Simulation summary

Within SevenNet-l3i5 (machine-learned potential), tetragonal ZnCdSi2As4 (I-4) is found to have a unit cell volume of 377.0 Å³ and a number of formula units Z of 2.
Within OFR2, Y2CuAu (Fm-3m) is found to have a unit cell volume of 343.6 Å³ and a number of atoms in the cell of 16.
trigonal LiCrSe2 (P-3m1) was studied in WC, where its unit cell volume (4 atoms) equals 71.49 Å³.
orthorhombic Nb3Mo2Ru (Cmmm) was studied in DFT (r2SCAN), where its unit cell volume equals 393.2 Å³, its number of atoms in the cell equals 24 and its volume per atom equals 16.38 Å³.